r²SCAN predicts that GaAl3BAs5 (Imm2) has a unit cell volume of 419.2 Å³ and a number of formula units Z of 2.

revPBE predicts that RhSb3 (Im-3) has a unit cell volume of 836.2 Å³ and a number of atoms in the cell of 32.

HSE gives beta-Y2Si2O7 (C2/m) a unit cell volume of 286.3 Å³ and a number of formula units Z of 2.

r²SCAN+D3 gives orthorhombic SiS2 (Ibam) a unit cell volume of 291.2 Å³ and a number of formula units Z of 4.

PET-MAD-S 1.6 (machine-learned potential) gives LaRu2SiAs (I4mm) a unit cell volume (10 atoms) of 181.8 Å³.

GGA-PBE gives TbNi4B (P6/mmm) a unit cell volume (Z = 2) of 148.7 Å³.

GGA-PBEsol predicts that ZrTi2GeO8 (Cmmm) has a unit cell volume of 256.9 Å³ and a number of atoms in the cell of 24.

rVV10 gives InAlP2 (P-4m2) a unit cell volume of 189.9 Å³ and a number of formula units Z of 2.

PET-OMat-S+D3(BJ) (machine-learned potential) predicts that AlBr2I (P-1) has a unit cell volume of 297.6 Å³ and a number of formula units Z of 2.

r²SCAN+D3(BJ) predicts that ordered HfSe0.75S1.25 (P3m1) has a unit cell volume (12 atoms) of 281.6 Å³.

GGA-PBEsol predicts that Ag4LiF5 (R-3m) has a unit cell volume (hexagonal axes) of 373.4 Å³ and a number of formula units Z of 3.

MACE-MPA-0 (machine-learned potential) gives PdCoO2 delafossite a unit cell volume (hexagonal axes, 12 atoms) of 131.9 Å³ and a volume per atom of 10.99 Å³.

PET-OMat-S+D3(BJ) (machine-learned potential) gives Ba2CaTeO6 (Fm-3m) a unit cell volume (Z = 4) of 601.8 Å³.

r²SCAN predicts that ZrTiAg (P4/nmm) has a unit cell volume of 114.7 Å³, a number of formula units Z of 2 and a volume per atom of 19.11 Å³.

GGA-PBEsol predicts that Li2GeS3 (Cc) has a unit cell volume (Z = 4) of 479.2 Å³.

revPBE predicts that Cs2MgSn3Se8 (P2_12_12_1) (remark: it relaxed far from the starting structure) has a unit cell volume (Z = 4) of 2391 Å³.

HISS predicts that LaGa2 (P6/mmm) has a unit cell volume (3 atoms) of 71.48 Å³.

PET-OMat-S (machine-learned potential) predicts that GaSe (Pnnm) has a unit cell volume of 219.0 Å³ and a number of atoms in the cell of 8.

revTPSS gives alpha-BaZn2As2 a unit cell volume (20 atoms) of 453.2 Å³.

r²SCAN gives ordered Ta0.75Nb0.25Mo2 (Immm) a unit cell volume (24 atoms) of 391.9 Å³.

r²SCAN gives pyrite FeS2 a unit cell volume (Z = 4) of 157.7 Å³.

HSE predicts that Ru2CuAl3 (P4/mmm) has a unit cell volume of 79.17 Å³ and a number of atoms in the cell of 6.

GGA-PBE predicts that Cs2SrCaBi2 (P-4m2) has a unit cell volume of 293.5 Å³, a number of formula units Z of 1 and a volume per atom of 48.91 Å³.

r²SCAN predicts that Sn2Ge7Si3 (P3m1) has a unit cell volume of 288.1 Å³ and a number of formula units Z of 1.

PET-OMat-S (machine-learned potential) gives AlGaNAs (Pm) a unit cell volume of 272.1 Å³, a number of formula units Z of 4 and a volume per atom of 17.01 Å³.

r²SCAN predicts that Hg3Zn5S6Te2 (P3m1) has a unit cell volume of 385.6 Å³, a number of formula units Z of 1 and a volume per atom of 24.10 Å³.

r²SCAN+rVV10 predicts that Pu2HBr3 (C2/m) has a unit cell volume (24 atoms) of 631.4 Å³.

r²SCAN+rVV10 gives MgMnFeS3 (P1) a unit cell volume of 1266 Å³ and a number of atoms in the cell of 72.

PET-OMat-S+D3(BJ) (machine-learned potential) gives VSnS4 (P3m1) a unit cell volume of 119.7 Å³ and a number of atoms in the cell of 6.

GGA-PBEsol predicts that HfTi2N3 (C2/m) has a unit cell volume of 242.1 Å³ and a number of atoms in the cell of 24.

DFT-LDA predicts that Y4CuIr3 (Im-3m) has a unit cell volume (Z = 2) of 304.1 Å³.

r²SCAN gives Zr3CTe (Cmcm) a unit cell volume (20 atoms) of 377.2 Å³.